Calculated properties

[LDA] Ba3AsPS8 in No. 156: volume of the conventional unit cell (13 atoms) = 316.9 Å³
[r2SCAN+SOC] LaAu4 in No. 139: volume of the conventional unit cell (Z = 2) = 215.4 Å³
[PBE+D3(BJ)] In8Te3Se3S2 in No. 6: volume of the conventional unit cell = 491.6 Å³, number of formula units Z = 1
[HSE] Ca10N4SeS3 in No. 1: volume of the conventional unit cell (18 atoms) = 377.6 Å³
[EAM (force field)] Ni2PdAl in No. 123: volume of the conventional unit cell = 54.15 Å³, number of atoms in the cell = 4
[GGA-PBEsol] In3Ga2As5 in No. 160: volume of the conventional unit cell (hexagonal axes) = 779.3 Å³, number of formula units Z = 3
[r²SCAN] CoNbSi2 in Pmmm: volume of the conventional unit cell (Z = 1) = 52.12 Å³
[r2SCAN+D3(BJ)] ordered Hf0.75Zr0.25S2 in No. 166: volume of the conventional unit cell (hexagonal axes, 36 atoms) = 821.7 Å³
[SevenNet-l3i5 (machine-learned potential)] Sc2TiAlO6 in Fm-3m: volume of the conventional unit cell = 423.3 Å³, number of formula units Z = 4, volume per atom = 10.58 Å³
[r²SCAN] CaZnPb in P63mc: volume of the conventional unit cell (Z = 2) = 148.8 Å³
[SevenNet-0 (machine-learned potential)] MgSnO2 in R-3m: volume of the conventional unit cell (hexagonal axes) = 146.9 Å³, number of formula units Z = 3
[r²SCAN] Mn5Si3-type Zr5Si3 in No. 193: volume of the conventional unit cell = 308.6 Å³, number of formula units Z = 2
[GGA-PBEsol] CaScNi2Al4 in No. 38: volume of the conventional unit cell = 266.0 Å³, number of atoms in the cell = 16
[r2SCAN+rVV10] AlRhBr2Cl4 in No. 15: volume of the conventional unit cell = 750.7 Å³, number of formula units Z = 4, volume per atom = 23.46 Å³
[GGA-PBEsol] CaCo2SiPb in I4mm: volume of the conventional unit cell = 174.8 Å³, number of atoms in the cell = 10
[PBE+D3(BJ)] TiSSe in No. 164: volume of the conventional unit cell = 234.8 Å³, number of formula units Z = 4, volume per atom = 19.57 Å³
[GGA-PBEsol] Zr3ON in No. 161: volume of the conventional unit cell (hexagonal axes, 30 atoms) = 422.2 Å³
[r²SCAN] ZnHfAs2 in No. 166: volume of the conventional unit cell (hexagonal axes, 12 atoms) = 236.5 Å³
[MACE-MPA-0 (machine-learned potential)] BaPb3 in No. 166: volume of the conventional unit cell (hexagonal axes, Z = 9) = 1260 Å³
[r²SCAN] K2PtTe2 in No. 71: volume of the conventional unit cell = 326.3 Å³, number of atoms in the cell = 10
[r2SCAN+rVV10] Ba2AuP in No. 141: volume of the conventional unit cell (Z = 4) = 575.0 Å³
[r²SCAN] Zn2SiO5 in No. 44: volume of the conventional unit cell (32 atoms) = 434.2 Å³, volume per atom = 13.57 Å³
[GGA-PBEsol] Zr3Si in No. 86: volume of the conventional unit cell (Z = 8) = 639.0 Å³
[MACE-MPA-0 (machine-learned potential)] ScSbGa2O6 in No. 146: volume of the conventional unit cell (hexagonal axes) = 702.4 Å³, number of formula units Z = 6, volume per atom = 11.71 Å³